Simulation summary

GaAu5Sr in I-4m2 was studied in r2SCAN meta-GGA, where its states at Fermi level with spin-orbit coupling equals 0.30 per eV per atom.
WMoIrAg in Pmm2 was studied in DFT (PBEsol), where its calculated band gap equals 0.0 eV.